Simulation summary

At the PBEsol level, H-phase Ti2CS (at a pressure of 2.5 GPa) shows a relative volume variation of -1.230 %.

According to PBEsol, tetragonal LaC2 (at a pressure of 8 GPa) has a relative volume variation of -6.717 %.

At the PBEsol level, delafossite CuAlO2 (R-3m) (at 4 GPa) shows a relative volume variation of -2.186 %.

At the PBEsol level, GaScN2 (#166) (at a pressure of 4 GPa) shows a relative volume variation of -1.736 %.

According to PBEsol, hexagonal La2O2S (#164) (at a pressure of 4 GPa) has a relative volume variation of -3.372 %.

According to r2SCAN, hcp Cd (#194) (at a pressure of 2 GPa) has a relative volume variation of -3.594 %.